{"compound": "HfRaSe3", "space_group": "P6_3/mmc", "method": "r2SCAN with spin-orbit coupling", "signed inversion gap at the r2SCAN level (positive if normal, negative if inverted) [eV]": -0.04}